Q: What does DFT-r2SCAN give for La<sub>3</sub>Ag<sub>3</sub>Au [Imm2, No. 44]?
A: The unit-cell volume (Z = 2) is 378.4 Å³.

Task: estimate the vdW-DF2 result for Ti<sub>4</sub>SiO [P2/m, No. 10].
Answer: cell volume 90.66 Å³ and number of formula units Z 1

Task: estimate the DFT-r2SCAN result for MgHgZn<sub>2</sub>S<sub>4</sub> [I-42m, No. 121].
Answer: cell volume V (16 atoms) 348.5 Å³ and volume per atom 21.78 Å³

Q: What does SevenNet-l3i5 (machine-learned potential) give for Mo<sub>3</sub>Al [Immm, No. 71]?
A: The unit cell volume (8 atoms) is 124.9 Å³ and the volume per atom is 15.61 Å³.